Simulation summary

[AM05] Ti2CO (R-3m): unit cell volume (hexagonal axes, 12 atoms) = 117.6 Å³, volume per atom = 9.797 Å³
[r2SCAN+D4] YSbSe3 (R3m): unit cell volume (hexagonal axes) = 417.6 Å³, number of atoms in the cell = 15, volume per atom = 27.84 Å³
[PBEsol] AuIn4 (C2/m): unit cell volume = 241.0 Å³, number of formula units Z = 2, volume per atom = 24.10 Å³
[EAM (force field)] Ti2Pd2Ag (P4/mbm): unit cell volume (Z = 2) = 177.0 Å³, volume per atom = 17.70 Å³
[LDA] CsRbPtC2 (P3m1): conventional cell volume (Z = 1) = 129.0 Å³, volume per atom = 25.81 Å³
[rev-vdW-DF2] boron monophosphide (Fmm2): unit cell volume (8 atoms) = 130.9 Å³
[r2SCAN] MgZnGa (P6_3mc): unit cell volume (Z = 2) = 105.2 Å³
[MACE-MPA-0 (machine-learned potential)] CaMnPH (P6_3mc) (remark: not the ground state): volume of the conventional unit cell (8 atoms) = 134.2 Å³
[HSE06] FePt3Cu2 (P4/mmm): unit cell volume = 82.58 Å³, number of atoms in the cell = 6
[vdW-DF3-opt2] Zr2MoSiC4 (P3m1): cell volume V = 111.8 Å³, number of formula units Z = 1
[r2SCAN+rVV10] CsAu3S2 (P-3m1): volume of the unit cell = 166.9 Å³, number of formula units Z = 1
[r2SCAN+rVV10] GeTa2O6 (C2/c): cell volume (Z = 4) = 447.8 Å³
[r2SCAN] V3Ni3Pt4Be2 (I-4m2): cell volume = 303.6 Å³, number of atoms in the cell = 24
[PET-OMat-S (machine-learned potential)] 3C-SiC (F-43m): volume of the conventional unit cell (8 atoms) = 83.80 Å³
[HSE06] BaTi2O5 (C2): conventional cell volume = 610.0 Å³, number of formula units Z = 6
[PBEsol] Tc2Al (I4/mmm): unit cell volume (Z = 2) = 82.62 Å³
[r2SCAN+D3(BJ)] CoRh3O8 (R-3m): unit cell volume (hexagonal axes, Z = 3) = 397.7 Å³
[PET-OMat-S (machine-learned potential)] WCu (R-3m): cell volume V (hexagonal axes, 6 atoms) = 86.47 Å³, volume per atom = 14.41 Å³
[TM] CdGaAlSSe3 (P1) (remark: doubtful: the cell isn't fully relaxed): unit cell volume = 171.5 Å³, number of formula units Z = 1
[PBEsol] TiGe2C3 (P6_3mc): volume of the unit cell (Z = 2) = 147.1 Å³
[r2SCAN+rVV10] WC-type zirconium monosulfide (P-6m2): volume of the conventional unit cell = 35.52 Å³, number of atoms in the cell = 2
[LDA] KNaO (Cmce): unit cell volume (Z = 8) = 436.9 Å³, volume per atom = 18.20 Å³
[PET-OMat-S (machine-learned potential)] MoRu3 (Pm-3m): unit cell volume (4 atoms) = 57.09 Å³
[MACE-MPA-0 (machine-learned potential)] Sb3Al3P2As4 (Cm): unit cell volume (Z = 2) = 588.9 Å³, volume per atom = 24.54 Å³
[r2SCAN] Ta2Au6Al (Fmmm): cell volume = 614.5 Å³, number of atoms in the cell = 36
[MACE-MPA-0 (machine-learned potential)] NiCuAl (I-4m2): unit cell volume = 86.07 Å³, number of formula units Z = 2
[PBEsol] PtAg3Cu4 (Pmm2): unit-cell volume = 110.8 Å³, number of formula units Z = 1, volume per atom = 13.85 Å³
[MACE-MPA-0 (machine-learned potential)] BaCdPF (P4/nmm): volume of the unit cell (Z = 2) = 186.5 Å³
[PET-OMat-S (machine-learned potential)] FeIr2Rh (I-4m2): unit-cell volume = 107.2 Å³, number of formula units Z = 2, volume per atom = 13.39 Å³
[r2SCAN] Ca2EuV2O8 (R-3m): unit cell volume (hexagonal axes, Z = 3) = 505.4 Å³, volume per atom = 12.96 Å³
[PBEsol] K2NaNbO4 (I-4): unit cell volume (16 atoms) = 303.3 Å³
[r2SCAN] BaPtSn2 (Cmcm): unit cell volume (Z = 4) = 441.6 Å³